Computed values

formula & space group & case & functional & remark & surface ionization energy [eV] \\
\hline
lead dibromide (PbBr2) & P6_3mc & two-dimensional crystal, 3L & rVV10 & doubtful & 6.9 \\